* Ca2Pt2In [Immm]: DFT-r2SCAN formation energy relative to the convex hull 21 meV per atom, cohesive energy of the solid 4.55 eV/atom, density of states at the Fermi level 0.43 per eV per atom, Sommerfeld constant without mass enhancement 5.05 mJ/(mol K²), ρ 8.62 g/cm³, formation energy per atom including spin-orbit coupling -0.938 eV/atom
* Ru2MnSi [P4/mmm]: DFT-r2SCAN formation energy relative to the convex hull 43 meV per atom, cohesive energy of the solid 5.65 eV/atom, density of states at the Fermi level 0.30 per eV per atom, Sommerfeld constant without mass enhancement 2.84 mJ/(mol K²), ρ 9.31 g/cm³
* FeGaGe [Fddd]: DFT-r2SCAN formation energy relative to the convex hull 94 meV per atom, cohesive energy of the solid 3.78 eV/atom, density of states at the Fermi level 0.39 per eV per atom, Sommerfeld constant without mass enhancement 2.76 mJ/(mol K²), ρ 7.65 g/cm³
* CrPd4Pt3 [Immm, #71]: DFT-r2SCAN formation energy relative to the convex hull 0.0 meV per atom, cohesive energy of the solid 4.79 eV/atom, density of states at the Fermi level 1.41 per eV per atom, Sommerfeld constant without mass enhancement 26.48 mJ/(mol K²), ρ 14.83 g/cm³, formation energy per atom including spin-orbit coupling -0.168 eV/atom
* Sc6Ir5Al [Immm, #71]: DFT-r2SCAN formation energy relative to the convex hull 29 meV per atom, cohesive energy of the solid 6.30 eV/atom, density of states at the Fermi level 0.13 per eV per atom, Sommerfeld constant without mass enhancement 3.7 mJ/(mol K²), ρ 10.28 g/cm³, formation energy per atom including spin-orbit coupling -1.005 eV/atom
* TiPtGa [P63/mmc, #194]: DFT-r2SCAN formation energy relative to the convex hull 17 meV per atom, cohesive energy of the solid 5.29 eV/atom, density of states at the Fermi level 0.43 per eV per atom, Sommerfeld constant without mass enhancement 3.06 mJ/(mol K²), ρ 11.33 g/cm³, formation energy per atom including spin-orbit coupling -0.883 eV/atom
* VNiPt [Pmmm, #47]: DFT-r2SCAN formation energy relative to the convex hull 39 meV per atom, cohesive energy of the solid 5.44 eV/atom, density of states at the Fermi level 0.75 per eV per atom, Sommerfeld constant without mass enhancement 5.28 mJ/(mol K²), ρ 13.12 g/cm³, formation energy per atom including spin-orbit coupling -0.437 eV/atom
* Hf3AlB8 [P6/mmm, #191]: DFT-r2SCAN formation energy relative to the convex hull 50 meV per atom, cohesive energy of the solid 6.79 eV/atom, density of states at the Fermi level 0.13 per eV per atom, Sommerfeld constant without mass enhancement 3.6 mJ/(mol K²), ρ 9.39 g/cm³, formation energy per atom including spin-orbit coupling -0.768 eV/atom